Q: What does r2SCAN+rVV10 give for gadolinium-155 Mössbauer spectra of Gd7 I12 Ru1 (R-3)?
A: The mean isomer shift against a source in SmPd3 is 0.52 mm/s.